compound	space group	functional	ΔEf [eV atom⁻¹]
Ca3Au3Zn2	Cmcm, orthorhombic	r2SCAN	-0.69